Q: What does r2SCAN+rVV10 give for orthorhombic ordered NiSeBr0.5Cl0.5 (Pmm2) (remark: has imaginary modes)?
A: The largest imaginary phonon frequency is -171 cm-1 and the max. phonon frequency is 326 cm-1.

Task: estimate the DFT-r2SCAN result for MnAu7 (Fm-3m).
Answer: theoretical band gap with SOC 0.00 eV